Hf₂Ti₂CN₃ in Cmmm / DFT-PBEsol / average volume per atom 11 A^3/atom